Simulation summary

Be2Pt2IrNd (Cmmm, #65) by r2SCAN+rVV10 → volume of the conventional unit cell 179.5 Å³, number of atoms in the cell 12, volume per atom 14.96 Å³
GaAl3In2Y2O12 (R3, #146) by PBEsol → volume of the conventional unit cell (hexagonal axes) 662.3 Å³, number of formula units Z 3, volume per atom 11.04 Å³
NaErSi2O6 (C2/c) by r2SCAN → volume of the conventional unit cell (Z = 4) 494.0 Å³, volume per atom 12.35 Å³
CdBaSbH (P4/nmm, #129) by r2SCAN+rVV10 → volume of the conventional unit cell 199.9 Å³, number of atoms in the cell 8, volume per atom 24.99 Å³
Cu3Se2S (P6_3/mmc, #194) by r2SCAN+rVV10 → volume of the conventional unit cell 220.8 Å³, number of formula units Z 2
InAgRh2 (P4/mmm, #123) by r2SCAN+SOC → volume of the conventional unit cell 64.15 Å³, number of atoms in the cell 4
Ba4SSe3 (Pmmm) by PET-MAD-S 1.6+D3(BJ) (machine-learned potential) → volume of the conventional unit cell 280.8 Å³, number of atoms in the cell 8
Re2Ta2S6TeSe (Cm, #8) by HSE06 → volume of the conventional unit cell (24 atoms) 553.0 Å³